Calculated properties

Cs3SbSe4 [P2_1/m, no. 11] was studied in r²SCAN+rVV10, where its position of the strongest Raman peak equals 214 cm⁻¹, its Raman efficiency of the most intense line above 50 cm⁻¹ equals 5012.8 10⁻⁹ per cm and steradian, its differential Raman cross-section per unit volume summed over all non-LO lines above 50 cm⁻¹ equals 11448.1 10⁻⁹ per cm and steradian, its fraction of the total integrated Raman intensity in the strongest peak equals 44 % and its maximum phonon frequency ω_max at the Gamma point (no NAC) equals 268 cm⁻¹.